Within PET-OMat-S (machine-learned potential), L21 TiCo2Sn is found to have a volume of the unit cell of 225.3 Å³ and a number of atoms in the cell of 16.
Within r2SCAN, Sr2Sc2Se5 (C2/c) is found to have a volume of the unit cell of 1008 Å³, a number of formula units Z of 4 and a volume per atom of 28.01 Å³.
Within PBEsol+D3(BJ), MgCdS2O8 (Amm2) is found to have a volume of the unit cell of 273.8 Å³, a number of formula units Z of 2 and a volume per atom of 11.41 Å³.
Within r2SCAN+D3(BJ), SnGeSSe3 (P3m1) is found to have a volume of the unit cell of 142.5 Å³, a number of atoms in the cell of 6 and a volume per atom of 23.75 Å³.
Within PBEsol, cristobalite-type GeO2 (P41212) is found to have a volume of the unit cell (12 atoms) of 178.2 Å³ and a volume per atom of 14.85 Å³.
AcFeMoO6 (P4/nmm) was studied in r2SCAN+U, where its volume of the unit cell equals 243.5 Å³ and its number of atoms in the cell equals 18.
phoenicochroite (Pb2CrO5) was studied in r2SCAN, where its volume of the unit cell equals 519.7 Å³ and its number of formula units Z equals 4.
WMoSe6 (Pmma) was studied in GFN1-xTB (tight binding) (remark: doubtful: it relaxed to a cell whose proportions differ from the given one's by over 8%), where its volume of the unit cell equals 505.4 Å³ and its number of formula units Z equals 2.
Within PET-OMat-S (machine-learned potential), Fe2Co3PtNi2 (Cmmm) is found to have a volume of the unit cell of 187.6 Å³ and a number of formula units Z of 2.
omega-phase Ti was studied in HSE06, where its volume of the unit cell (3 atoms) equals 50.35 Å³.
Within r2SCAN+D3(BJ), Ga3BSb4 (P-4m2) is found to have a volume of the unit cell of 204.6 Å³, a number of atoms in the cell of 8 and a volume per atom of 25.58 Å³.
BaRh2Sn (P63/mmc) was studied in PBEsol, where its volume of the unit cell (Z = 2) equals 196.5 Å³.
CoTiMoS6 (R-3m) was studied in r2SCAN+rVV10, where its volume of the unit cell (hexagonal axes) equals 949.3 Å³ and its number of atoms in the cell equals 54.
Ti7C6 (R-3m) was studied in r2SCAN, where its volume of the unit cell (hexagonal axes) equals 424.7 Å³ and its number of formula units Z equals 3.
Within r2SCAN, Ga2Cu (P-3m1) is found to have a volume of the unit cell of 44.71 Å³, a number of formula units Z of 1 and a volume per atom of 14.90 Å³.
Within PBEsol, Ag4Pb (C2/m) (remark: doubtful: the cells may differ in a second way, such as a distortion that only some of them made, so their differences needn't come from the stated change) is found to have a volume of the unit cell of 188.7 Å³ and a number of formula units Z of 2.